DFT results

Q: What does r2SCAN+rVV10 give for AlSb(110) (F-43m)/GdGaO3(001) (Pnma), fit 2?
A: The ideal work of separation is 1.42 J/m2, the shortest nearest-neighbor distance across the interface is 1.74 Å and the dipole-induced potential shift at the interface is 0.699 eV.

Task: estimate the r2SCAN+rVV10 result for Mg(0001) (P63/mmc)/Pt2B(0001) (P63/mmc), fit 3.
Answer: ideal work of separation 3.40 J/m2, shortest nearest-neighbor distance across the interface 2.53 Å and ΔΦ (Mg relative to Pt2B) -1.53 eV

Q: What does r2SCAN+rVV10 give for BaNb4O6(001) (P4/mmm)/AlInP2(100) (P-4m2) [zincblende (110)] (remark: this method failed a lab check: work of separation)?
A: The ideal work of separation is 0.78 J/m2.

Q: What does r2SCAN+rVV10 give for Fm-3m HoTe(100) on Fm-3m Rh(100)?
A: The ideal work of separation is 3.06 J/m2, the shortest nearest-neighbor distance across the interface is 2.55 Å and the ΔΦ (HoTe relative to Rh) is -1.74 eV.

Q: What does r2SCAN+rVV10 give for I41/amd Sn(100) on C2/m Ga2O3(100) (remark: this method failed a lab check: work of separation)?
A: The ideal work of separation is 0.46 J/m2.

Q: What does r2SCAN+rVV10 give for Al(111) (Fm-3m)/Ta2AlC(0001) (P63/mmc)?
A: The ideal work of separation is 4.00 J/m2, the shortest nearest-neighbor distance across the interface is 2.63 Å and the ΔΦ (Al relative to Ta2AlC) is -1.03 eV.

Task: estimate the r2SCAN+rVV10 result for the Ta2C(01−11) (anti-CdI2 structure)/Sn(100) interface.
Answer: ideal work of separation 2.33 J/m2, adhesion work (no more than twice the surface energy of the metal) 1.19 J/m2, Young contact angle θY 0 degrees and interface distance d_int 2.46 Å

Task: estimate the r2SCAN+rVV10 result for BiOF(001) (P4/nmm)/PbSe(100) (Fm-3m).
Answer: ideal work of separation 0.45 J/m2, shortest nearest-neighbor distance across the interface 2.56 Å and dipole-induced potential shift at the interface -0.26 eV

Task: estimate the r2SCAN+rVV10 result for Ni2In3(10-10) (P-3m1)/Ag3Sn(100) (Pmmn).
Answer: ideal work of separation 1.93 J/m2, shortest nearest-neighbor distance across the interface 2.54 Å and ΔΦ (Ni2In3 relative to Ag3Sn) -0.32 eV

Q: What does r2SCAN+rVV10 give for AlP(110) (F-43m)/CdSe(110) (F-43m)?
A: The ideal work of separation is 0.64 J/m2, the shortest nearest-neighbor distance across the interface is 2.27 Å and the dipole-induced potential shift at the interface is 0.02 eV.

Q: What does r2SCAN+rVV10 give for ZrW2(111) (Fd-3m)/HgCdTe2(001) (P-4m2) [zincblende (100)] (remark: this method failed a lab check: work of separation)?
A: The ideal work of separation is 2.36 J/m2.

Q: What does r2SCAN+rVV10 give for CaWO4(001) (I41/a)/In2O3(100) (Ia-3)?
A: The ideal work of separation is 1.23 J/m2, the shortest nearest-neighbor distance across the interface is 2.16 Å and the dipole-induced potential shift at the interface is -0.510 eV.

Task: estimate the r2SCAN+rVV10 result for Tl(0001) on RhSi(001) (FeSi structure).
Answer: ideal work of separation 1.39 J/m2, adhesion work (no more than twice the surface energy of the metal) 0.94 J/m2, Young contact angle θY 0 degrees and interface distance d_int 2.31 Å

Q: What does r2SCAN+rVV10 give for ZnSe(110) (F-43m)/InGaP2(100) (P-4m2) [zincblende (110)]?
A: The ideal work of separation is 1.44 J/m2, the shortest nearest-neighbor distance across the interface is 2.32 Å and the dipole-induced potential shift at the interface is -0.158 eV.

Q: What does r2SCAN+rVV10 give for ZnAs2(010) (P21/c)/Nd2O2Te(103) (I4/mmm)?
A: The ideal work of separation is 0.50 J/m2, the shortest nearest-neighbor distance across the interface is 3.23 Å and the dipole-induced potential shift at the interface is 0.45 eV.

Q: What does r2SCAN+rVV10 give for Cr(110) (Im-3m)/AlInAs2(100) (P-4m2) [zincblende (110)] (remark: this method failed a lab check: work of separation)?
A: The ideal work of separation is 2.58 J/m2.

Task: estimate the r2SCAN+rVV10 result for HfO2(101) (P42/nmc)/Bi2Se3(0001) (R-3m).
Answer: ideal work of separation 0.318 J/m2, shortest nearest-neighbor distance across the interface 2.95 Å and dipole-induced potential shift at the interface 0.0585 eV

Q: What does r2SCAN+rVV10 give for Hf(0001) (P63/mmc)/WS2(0001) (P63/mmc) (remark: this method failed a lab check: work of separation)?
A: The ideal work of separation is 2.22 J/m2.

Task: estimate the r2SCAN+rVV10 result for Ba3P14(010) (P21/c)/SnO2(110) (P42/mnm).
Answer: ideal work of separation 1.26 J/m2, shortest nearest-neighbor distance across the interface 2.51 Å and dipole-induced potential shift at the interface -1.13 eV

Task: estimate the r2SCAN+rVV10 result for PdCu3(100) (Pm-3m)/HfSi(210) (Pnma).
Answer: ideal work of separation 3.53 J/m2, shortest nearest-neighbor distance across the interface 2.41 Å and ΔΦ (PdCu3 relative to HfSi) 0.73 eV

Task: estimate the r2SCAN+rVV10 result for P42/mnm IrO2(110) on P42/mnm SnO2(100) (remark: this method failed a lab check: work of separation).
Answer: ideal work of separation 0.90 J/m2

Task: estimate the r2SCAN+rVV10 result for GeSe(100) (Pnma)/TmN(100) (Fm-3m).
Answer: ideal work of separation 0.801 J/m2, shortest nearest-neighbor distance across the interface 1.92 Å and dipole-induced potential shift at the interface 1.23 eV

Task: estimate the r2SCAN+rVV10 result for Fm-3m MgO(100) on P63/mmc InGaO3(11-20).
Answer: ideal work of separation 1.07 J/m2, shortest nearest-neighbor distance across the interface 2.19 Å and dipole-induced potential shift at the interface -0.699 eV

Q: What does r2SCAN+rVV10 give for the Na2O(111) (antifluorite structure)/Ni(111) interface (remark: this method failed a lab check: a work of adhesion's change between two substrates)?
A: The ideal work of separation is 0.620 J/m2, the adhesion work (no more than twice the surface energy of the metal) is 0.625 J/m2 and the Young contact angle θY is 138 degrees.